DFT results

formula	space group	theory	result
Li9NS3	Pm-3m	r2SCAN meta-GGA	conduction-band Fröhlich electron–phonon coupling constant 1.58; polaron binding energy for electrons 84 meV; electron-polaron mass m_pol 0.51 mₑ; Fröhlich electron-phonon coupling parameter for holes 3.45; hole polaron binding energy 189 meV; polaron-renormalised hole mass 4.3 mₑ
Sr2SnO4	P42/ncm	r2SCAN meta-GGA	conduction-band Fröhlich electron–phonon coupling constant 2.04; polaron binding energy for electrons 120 meV; electron-polaron mass m_pol 0.59 mₑ; Fröhlich electron-phonon coupling parameter for holes 5.05; hole polaron binding energy 312 meV; averaged LO-phonon energy ELO 57 meV
Pb2As3O6Br	P21/m	r2SCAN meta-GGA	conduction-band Fröhlich electron–phonon coupling constant 4.41; polaron binding energy for electrons 131 meV; electron-polaron mass m_pol 2.6 mₑ; averaged LO-phonon energy ELO 28 meV
RhAs2	P21/c	r2SCAN meta-GGA	conduction-band Fröhlich electron–phonon coupling constant 0.150; polaron binding energy for electrons 4.7 meV; Fröhlich electron-phonon coupling parameter for holes 0.147; hole polaron binding energy 4.5 meV; polaron-renormalised hole mass 0.48 mₑ; averaged LO-phonon energy ELO 31 meV
ScAlTe3	Ama2	r2SCAN+rVV10 and r2SCAN	conduction-band Fröhlich electron–phonon coupling constant 0.889; polaron binding energy for electrons 27 meV; electron-polaron mass m_pol 0.83 mₑ; Fröhlich electron-phonon coupling parameter for holes 0.605; hole polaron binding energy 18 meV; polaron-renormalised hole mass 0.39 mₑ
Ge2SiAs3	C2/m	r2SCAN+rVV10 and r2SCAN	conduction-band Fröhlich electron–phonon coupling constant 0.077; polaron binding energy for electrons 2.2 meV; electron-polaron mass m_pol 0.40 mₑ; Fröhlich electron-phonon coupling parameter for holes 0.097; hole polaron binding energy 2.8 meV; polaron-renormalised hole mass 0.36 mₑ
Ga2AlN3	Imm2	r2SCAN meta-GGA	conduction-band Fröhlich electron–phonon coupling constant 0.524; polaron binding energy for electrons 51 meV; electron-polaron mass m_pol 0.26 mₑ; Fröhlich electron-phonon coupling parameter for holes 1.37; hole polaron binding energy 135 meV
Sr2Hf7O16	R-3	r2SCAN meta-GGA	conduction-band Fröhlich electron–phonon coupling constant 4.44; polaron binding energy for electrons 360 meV; Fröhlich electron-phonon coupling parameter for holes 5.05; hole polaron binding energy 414 meV; averaged LO-phonon energy ELO 76 meV